DFT results

MnFeZn2 (Cmmm) / DFT-r2SCAN / mean Bader charge on manganese atoms 0.34 e / mean Bader charge on iron atoms 0.05 e / mean Bader charge on zinc atoms -0.20 e
Ag4Au3Sn2 (C2/m) / DFT-r2SCAN / mean Bader charge on silver atoms 0.07 e / mean Bader charge on gold atoms -0.48 e / mean Bader charge on tin atoms 0.57 e
triclinic C8H9ClN4O (P-1) / r2SCAN+rVV10 / mean Bader charge on carbon atoms 0.55 e / mean Bader charge on hydrogen atoms 0.31 e / mean Bader charge on oxygen atoms -1.15 e / mean Bader charge on nitrogen atoms -1.32 e / mean Bader charge on chlorine atoms -0.76 e
orthorhombic CsTcO4NCl (P212121) / DFT-r2SCAN / mean Bader charge on cesium atoms 0.92 e / mean Bader charge on technetium atoms 2.16 e / mean Bader charge on oxygen atoms -0.48 e / mean Bader charge on nitrogen atoms -0.61 e / mean Bader charge on chlorine atoms -0.56 e
monoclinic thallium lead osmium oxide (Tl2Pb2OsO6) (C2/m) / DFT-r2SCAN / mean Bader charge on thallium atoms 0.75 e / mean Bader charge on lead atoms 1.39 e / mean Bader charge on osmium atoms 2.41 e / mean Bader charge on oxygen atoms -1.11 e
rhombohedral Fe12Ge3As2 (R32) / DFT-r2SCAN / mean Bader charge on iron atoms 0.26 e / mean Bader charge on germanium atoms -0.49 e / mean Bader charge on arsenic atoms -0.80 e
V2Ni9Sn (P4/mmm) / DFT-r2SCAN / mean Bader charge on vanadium atoms 1.15 e / mean Bader charge on nickel atoms -0.31 e / mean Bader charge on tin atoms 0.51 e
NiGa2MoO6 (C2/c) / r2SCAN+U / mean Bader charge on nickel atoms 1.35 e / mean Bader charge on gallium atoms 1.94 e / mean Bader charge on molybdenum atoms 2.40 e / mean Bader charge on oxygen atoms -1.27 e
tetragonal Sc-In-Bi compound Sc6InBi (P4/mmm) / DFT-r2SCAN / mean Bader charge on scandium atoms 0.77 e / mean Bader charge on indium atoms -2.50 e / mean Bader charge on bismuth atoms -2.12 e
monoclinic yttrium indium gallium sulfide (YInGa2S6) (C2/c) / DFT-r2SCAN / mean Bader charge on yttrium atoms 2.07 e / mean Bader charge on indium atoms 1.48 e / mean Bader charge on gallium atoms 1.36 e / mean Bader charge on sulfur atoms -1.05 e
orthorhombic C2H8B2F6LiNO (Cmcm) / r2SCAN+rVV10 / mean Bader charge on fluorine atoms -0.86 e
orthorhombic rubidium palladium thorium sulfide (Rb2Pd3ThS6) (Fmmm) / r2SCAN+rVV10 / mean Bader charge on rubidium atoms 0.84 e / mean Bader charge on palladium atoms 0.26 e / mean Bader charge on thorium atoms 2.30 e / mean Bader charge on sulfur atoms -0.80 e